Simulation summary

pyrite-type ZnSe2, hole carriers | HSE06 + SOC | Seebeck coefficient at 300 K and a carrier concentration of 1e+18 cm⁻³: 542 μV/K | Seebeck coefficient at 300 K and a carrier concentration of 1e+19 cm⁻³: 345 μV/K | Seebeck coefficient at 300 K and a carrier concentration of 1e+20 cm⁻³: 160 μV/K | Seebeck coefficient at 300 K and a carrier concentration of 1e+21 cm⁻³: 41 μV/K
Sr3Be2O5 (P21/c), holes | HSE06 + SOC | Seebeck coefficient at 300 K and a carrier concentration of 1e+18 cm⁻³: 635 μV/K | Seebeck coefficient at 300 K and a carrier concentration of 1e+19 cm⁻³: 438 μV/K | Seebeck coefficient at 300 K and a carrier concentration of 1e+20 cm⁻³: 248 μV/K | Seebeck coefficient at 300 K and a carrier concentration of 1e+21 cm⁻³: 100 μV/K
LaTaO4 (Cmc21), holes | r2SCAN + SOC | Seebeck coefficient at 300 K and a carrier concentration of 1e+18 cm⁻³: 750 μV/K | Seebeck coefficient at 300 K and a carrier concentration of 1e+19 cm⁻³: 551 μV/K | Seebeck coefficient at 300 K and a carrier concentration of 1e+20 cm⁻³: 353 μV/K | Seebeck coefficient at 300 K and a carrier concentration of 1e+21 cm⁻³: 155 μV/K
BaCuGaF6 (C2), CB electrons | HSE06 + SOC | Seebeck coefficient at 300 K and a carrier concentration of 1e+18 cm⁻³: -427 μV/K | Seebeck coefficient at 300 K and a carrier concentration of 1e+19 cm⁻³: -235 μV/K | Seebeck coefficient at 300 K and a carrier concentration of 1e+20 cm⁻³: -80 μV/K
Ba7In2Se6F8 (C2/m), hole carriers | HSE06 + SOC | Seebeck coefficient at 300 K and a carrier concentration of 1e+18 cm⁻³: 538 μV/K | Seebeck coefficient at 300 K and a carrier concentration of 1e+19 cm⁻³: 340 μV/K | Seebeck coefficient at 300 K and a carrier concentration of 1e+20 cm⁻³: 146 μV/K | Seebeck coefficient at 300 K and a carrier concentration of 1e+21 cm⁻³: 55 μV/K
Ca2Pd2Ge (Fdd2), holes | r2SCAN + SOC (remark: The undoped crystal's own electrons and holes change the coefficient by 10 μV/K or more up to 10²⁰ per cm³ at 300 K, up to 10²¹ at 600 K and up to 10²¹ at 900 K, and the second set's often at heavier doping and lower temperature too. Those values, of which some even have their sign reversed, hang on the overlap, and on giving electrons and holes the same relaxation time. HSE06 gives these bands no gap) | Seebeck coefficient at 300 K and a carrier concentration of 1e+18 cm⁻³: -12 μV/K | Seebeck coefficient at 300 K and a carrier concentration of 1e+19 cm⁻³: -12 μV/K | Seebeck coefficient at 300 K and a carrier concentration of 1e+20 cm⁻³: -9 μV/K | Seebeck coefficient at 300 K and a carrier concentration of 1e+21 cm⁻³: 21 μV/K
BaMgSnSb2 (Cmc21), electrons | HSE06 + SOC | Seebeck coefficient at 300 K and a carrier concentration of 1e+18 cm⁻³: -2 μV/K | Seebeck coefficient at 300 K and a carrier concentration of 1e+19 cm⁻³: -3 μV/K | Seebeck coefficient at 300 K and a carrier concentration of 1e+20 cm⁻³: -5 μV/K | Seebeck coefficient at 300 K and a carrier concentration of 1e+21 cm⁻³: -13 μV/K
SrWN3 (P1), CB electrons | HSE06 + SOC | Seebeck coefficient at 300 K and a carrier concentration of 1e+18 cm⁻³: -588 μV/K | Seebeck coefficient at 300 K and a carrier concentration of 1e+19 cm⁻³: -391 μV/K | Seebeck coefficient at 300 K and a carrier concentration of 1e+20 cm⁻³: -203 μV/K | Seebeck coefficient at 300 K and a carrier concentration of 1e+21 cm⁻³: -59 μV/K
PtSnO4 (I41md), hole carriers | HSE06 + SOC | Seebeck coefficient at 300 K and a carrier concentration of 1e+18 cm⁻³: 720 μV/K | Seebeck coefficient at 300 K and a carrier concentration of 1e+19 cm⁻³: 522 μV/K | Seebeck coefficient at 300 K and a carrier concentration of 1e+20 cm⁻³: 326 μV/K | Seebeck coefficient at 300 K and a carrier concentration of 1e+21 cm⁻³: 144 μV/K
cubic spinel ZnIn2S4, CB electrons | r2SCAN + SOC | Seebeck coefficient at 300 K and a carrier concentration of 1e+18 cm⁻³: -255 μV/K | Seebeck coefficient at 300 K and a carrier concentration of 1e+19 cm⁻³: -95 μV/K | Seebeck coefficient at 300 K and a carrier concentration of 1e+20 cm⁻³: -82 μV/K
BiMgO2F (P4mm), hole carriers | r2SCAN + SOC | Seebeck coefficient at 300 K and a carrier concentration of 1e+18 cm⁻³: 729 μV/K | Seebeck coefficient at 300 K and a carrier concentration of 1e+19 cm⁻³: 531 μV/K | Seebeck coefficient at 300 K and a carrier concentration of 1e+20 cm⁻³: 335 μV/K | Seebeck coefficient at 300 K and a carrier concentration of 1e+21 cm⁻³: 157 μV/K
AgBiSeS (P63mc), holes | r2SCAN + SOC (remark: The undoped crystal's own electrons and holes change the coefficient by 10 μV/K or more up to 10¹⁹ per cm³ at 600 K and up to 10²⁰ at 900 K, and the second set's often at heavier doping and lower temperature too. Those values, of which some even have their sign reversed, hang on the gap, and on giving electrons and holes the same relaxation time. r2SCAN usually makes a gap too narrow. HSE06 gives these bands a gap of 0.85 eV) | Seebeck coefficient at 300 K and a carrier concentration of 1e+18 cm⁻³: 695 μV/K | Seebeck coefficient at 300 K and a carrier concentration of 1e+19 cm⁻³: 498 μV/K | Seebeck coefficient at 300 K and a carrier concentration of 1e+20 cm⁻³: 305 μV/K | Seebeck coefficient at 300 K and a carrier concentration of 1e+21 cm⁻³: 138 μV/K